Simulation summary

Within r2SCAN meta-GGA, orthorhombic MgNiB4 [Pbam, orthorhombic] is found to have a quadrupole coupling size (Ni) of 19.1 MHz and a highest NQR line (Ni) of 9.99 MHz.
Within r2SCAN meta-GGA, tetragonal Ir5Zn2GaB2 [P4/mbm, tetragonal] is found to have a quadrupole coupling size (Ga) of 17.1 MHz, a highest NQR line (Ga) of 8.57 MHz, a field gradient Vzz (B) of 0.42 ×10²¹ V/m², a quadrupole coupling size (B) of 0.408 MHz and a highest NQR line (B) of 0.205 MHz.